Calculated properties

Task: estimate the MACE-MPA-0 (machine-learned potential) result for WAlF6 (space group Fm-3m, cubic).
Answer: unit cell volume 489.7 Å³, number of atoms in the cell 32 and volume per atom 15.30 Å³

Task: estimate the hybrid DFT (HSE06) result for Bi10Mo3O24 (space group C2, monoclinic).
Answer: cell volume V 1190 Å³ and number of atoms in the cell 74

Q: What does DFT (r2SCAN) give for LiGaGeSiN4 (space group Pc, monoclinic)?
A: The volume of the unit cell (16 atoms) is 167.5 Å³.

Q: What does WC give for CsAlO2 (space group Fd-3m, cubic)?
A: The conventional cell volume is 536.0 Å³ and the number of atoms in the cell is 32.